Simulation summary

ZrP$_2$S$_6$ in P4$_2$/m, temperature: 600 K; r2SCAN; median mean free path Λ of thermal energy carriers 18 nm; κ-weighted median phonon speed 2.3 km s⁻¹; thermal-conductivity-weighted median phonon lifetime 7.3 ps
zircon-type ErVO$_4$, temperature: 600 K; r2SCAN; median mean free path Λ of thermal energy carriers 14 nm; κ-weighted median phonon speed 2.9 km s⁻¹; thermal-conductivity-weighted median phonon lifetime 4.5 ps
LaPO$_4$ in Cmcm, temperature: 300 K; r2SCAN; median mean free path Λ of thermal energy carriers 26 nm; κ-weighted median phonon speed 3.2 km s⁻¹; thermal-conductivity-weighted median phonon lifetime 7.1 ps
SrMnN$_2$ in P2$_1$/c, temperature: 300 K; r2SCAN; median mean free path Λ of thermal energy carriers 11 nm; κ-weighted median phonon speed 2.4 km s⁻¹; thermal-conductivity-weighted median phonon lifetime 4.5 ps
CaRuO4 in P-1, at 600 K; r2SCAN; median mean free path Λ of thermal energy carriers 5.1 nm; κ-weighted median phonon speed 2.7 km s⁻¹; thermal-conductivity-weighted median phonon lifetime 1.7 ps
Mg2SnF6 in P-31m, at 300 K; r2SCAN; median mean free path Λ of thermal energy carriers 2.2 nm; κ-weighted median phonon speed 2.4 km s⁻¹; thermal-conductivity-weighted median phonon lifetime 1.2 ps
Ba$_2$CrSbO$_6$ in Fm$\bar{3}$m, temperature: 300 K; r2SCAN+U; median mean free path Λ of thermal energy carriers 69 nm; κ-weighted median phonon speed 3.4 km s⁻¹; thermal-conductivity-weighted median phonon lifetime 15 ps
BaSe$_3$ in Pc, temperature: 300 K; r2SCAN+rVV10; median mean free path Λ of thermal energy carriers 4.6 nm; κ-weighted median phonon speed 1.3 km s⁻¹; thermal-conductivity-weighted median phonon lifetime 3.4 ps